Calculated properties

r2SCAN gives the (021) surface of Cs2Li2HfO4 (Cmce) a surface energy of 0.43 J m-2.

r2SCAN+rVV10 gives a (1 1 0) slab of Rb3NbTe4 (I-43m) a surface energy of 0.26 J m-2.

HSE06 gives the (11-20) surface of Ga3BN3P (P3m1) (7.9 Å film) a surface energy of 1.47 J m-2.

r2SCAN+U gives the (10-10) surface of Mg2Sn3O8 (P63mc) a surface energy of 1.46 J m-2.

LAK gives a (1 0 0) slab of mercury(II) sulfide (Pmn21) (15.3 Å slab) (remark: doubtful: it includes the strain energy of another functional's geometry) a surface energy of -0.10 J m-2.

r2SCAN gives a (1 1 1) slab of La2ZnO4 (C2/m) (Zn termination above O) a surface energy of 0.55 J m-2.

r2SCAN+rVV10 predicts that a (1 1 1) slab of NaCl-type thorium monoantimonide (half a layer of Sb termination above Th) has a surface energy of 1.61 J m-2.

r2SCAN+rVV10 gives a (1 1 -1) slab of aluminum orthoarsenate (P2/c) a surface energy of 1.48 J m-2.

r2SCAN predicts that a (0001) slab of CeB2C (R-3m) (half a layer of Ce termination above Ce and B6C3) has a surface energy of 1.68 J m-2.

r2SCAN gives the (110) surface of MgAl7 (Fm-3m) (ending in half a plane of Al over MgAl3) a surface energy of 1.01 J m-2.

r2SCAN gives the (111) surface of ScVO4 (Cmcm) a surface energy of 0.85 J m-2.

r2SCAN gives a (1 0 0) slab of YAgS2 (Pnma) (S termination above Ag) a surface energy of 0.58 J m-2.

r2SCAN+rVV10 gives a (1 0 1) slab of CaPdSb (Pnma) a surface energy of 0.88 J m-2.

WC gives a (1 0 0) slab of Sr2Sb (I4/mmm) (4.9 Å slab) (remark: doubtful: it includes the strain energy of another functional's geometry) a surface energy of 0.59 J m-2.

r2SCAN+rVV10 gives a (2 2 -1) slab of (SF6)(F2) (C2/m) a surface energy of 0.09 J m-2.

r2SCAN+rVV10 gives a (1 0 -1) slab of tantalum diarsenide (C2/m) a surface energy of 1.39 J m-2.